According to PET-MAD, harmonic, on a structure that the potential relaxed and DFT didn't, Nb7Ge (niobium germanide) (F4132) has a ratio of the lowest phonon gap's upper edge to its lower (1 if there is no gap) by a learned potential of 1, a zero-point energy by a learned potential of 26.5 meV per atom and a vibrational entropy at 298 K by a learned potential of 288.0 J/(mol K).
According to a learned potential, harmonic, on a structure that the potential relaxed and DFT didn't, intermetallic V7Rh (Im-3m) has a ratio of the lowest phonon gap's upper edge to its lower (1 if there is no gap) by a learned potential of 1, a zero-point energy by a learned potential of 39.7 meV per atom and a vibrational entropy at 298 K by a learned potential of 212.0 J/(mol K).
According to PET-MAD, harmonic, on a structure that the potential relaxed and DFT didn't, La5Ni2As (lanthanum nickel arsenide) (P21/c) has a ratio of the lowest phonon gap's upper edge to its lower (1 if there is no gap) by a learned potential of 1, a zero-point energy by a learned potential of 16.1 meV per atom and a vibrational entropy at 298 K by a learned potential of 392.8 J/(mol K).
At the a learned potential, harmonic, on a structure that the potential relaxed and DFT didn't level, LiMgBN2 (I-4m2) shows a ratio of the lowest phonon gap's upper edge to its lower (1 if there is no gap) by a learned potential of 1.08, a zero-point energy by a learned potential of 100.2 meV per atom and a vibrational entropy at 298 K by a learned potential of 65.5 J/(mol K).
At the PET-OMat, harmonic, on a structure that the potential relaxed and DFT didn't level, Co4Si3 (Pnma) shows a ratio of the lowest phonon gap's upper edge to its lower (1 if there is no gap) by a learned potential of 1, a zero-point energy by a learned potential of 45.4 meV per atom and a vibrational entropy at 298 K by a learned potential of 172.2 J/(mol K).
According to PET-OMat, harmonic, on a structure that the potential relaxed and DFT didn't, Nd2Tb4O8(O2) (P2/m) has a ratio of the lowest phonon gap's upper edge to its lower (1 if there is no gap) by a learned potential of 1.41, a zero-point energy by a learned potential of 53.9 meV per atom and a vibrational entropy at 298 K by a learned potential of 392 J/(mol K).
At the a learned potential, harmonic, on a structure that the potential relaxed and DFT didn't level, CuTiO3 (copper titanate) (C2/m) shows a ratio of the lowest phonon gap's upper edge to its lower (1 if there is no gap) by a learned potential of 1, a zero-point energy by a learned potential of 69.8 meV per atom and a vibrational entropy at 298 K by a learned potential of 89.0 J/(mol K).
At the PET-OMat, harmonic, on a structure that the potential relaxed and DFT didn't level, intermetallic BaTi4Cu2 (Cmmm) shows a ratio of the lowest phonon gap's upper edge to its lower (1 if there is no gap) by a learned potential of 1, a zero-point energy by a learned potential of 30.1 meV per atom and a vibrational entropy at 298 K by a learned potential of 251.3 J/(mol K).
At the a learned potential, harmonic, on a structure that the potential relaxed and DFT didn't level, LN-type zinc metastannate (ZnSnO3) shows a ratio of the lowest phonon gap's upper edge to its lower (1 if there is no gap) by a learned potential of 1.03, a zero-point energy by a learned potential of 66.9 meV per atom and a vibrational entropy at 298 K by a learned potential of 95.5 J/(mol K).
According to PET-MAD, harmonic, on a structure that the potential relaxed and DFT didn't, Li2TiS3 (lithium titanium sulfide) (R-3) has a ratio of the lowest phonon gap's upper edge to its lower (1 if there is no gap) by a learned potential of 1, a zero-point energy by a learned potential of 43.3 meV per atom and a vibrational entropy at 298 K by a learned potential of 154.8 J/(mol K).
At the PET-OMat, harmonic, on a structure that the potential relaxed and DFT didn't level, NiMo2O7 (C2/c) shows a ratio of the lowest phonon gap's upper edge to its lower (1 if there is no gap) by a learned potential of 1.15, a zero-point energy by a learned potential of 69.5 meV per atom and a vibrational entropy at 298 K by a learned potential of 187 J/(mol K).
According to PET-MAD, harmonic, on a structure that the potential relaxed and DFT didn't, SrHf2O5 (P1) has a ratio of the lowest phonon gap's upper edge to its lower (1 if there is no gap) by a learned potential of 1, a zero-point energy by a learned potential of 58.7 meV per atom and a vibrational entropy at 298 K by a learned potential of 184.0 J/(mol K).